{"compound": "AlV4TiC2", "space_group": "P-6m2", "method": "HSE06 hybrid DFT", "unit cell volume (Z = 1) [Å³]": 95.06, "volume per atom [Å³]": 11.88}